Computed values

1. tetragonal ZnCdTe2 (P-4m2, no. 115): PBE unit-cell volume (4 atoms) 130.9 Å³, volume per atom 32.74 Å³
2. rhombohedral KZrTe2 (R3m, no. 160): r2SCAN unit-cell volume (hexagonal axes) 379.9 Å³, number of formula units Z 3, volume per atom 31.66 Å³
3. monoclinic Cu2ZnSiTe2S2 (C2, no. 5): r2SCAN unit-cell volume 353.1 Å³, number of atoms in the cell 16, volume per atom 22.07 Å³
4. trigonal Ba3ZnSb2O9 (P-3m1, no. 164): r2SCAN unit-cell volume (Z = 1) 205.5 Å³
5. rhombohedral CuSbTe2 (R3m, no. 160): r2SCAN unit-cell volume (hexagonal axes) 350.2 Å³, number of atoms in the cell 12
6. open-framework Si (Si24): LDA unit-cell volume (24 atoms) 505.3 Å³
7. V2IrCo (R-3m): HSE06 (remark: not the ground state; doubtful) unit-cell volume (hexagonal axes) 161.3 Å³, number of atoms in the cell 12
8. CsCl-type CsI (Pm-3m, no. 221): vdW-DF2 unit-cell volume 103.3 Å³, number of atoms in the cell 2